Mg3SeS2 (Immm, no. 71), thulium at the magnesium position, lattice site 4i, frac. coords [0, 0, 0.33] / HSE06 hybrid DFT (remark: further charges may be stable; 4f levels left out) / transition level ε(0/+) measured from the VBM: 3.20 eV / transition level ε(0/+) measured down from the CBM: 0.02 eV
Ag3VSe3S (R3m, no. 160), iron at the vanadium position / r2SCAN+rVV10 with HSE06 band edges / transition level ε(-/0) measured from the VBM: 0.47 eV / transition level ε(-/0) measured down from the CBM: 1.08 eV / transition level ε(2-/-) measured from the VBM: 1.11 eV / transition level ε(2-/-) measured down from the CBM: 0.44 eV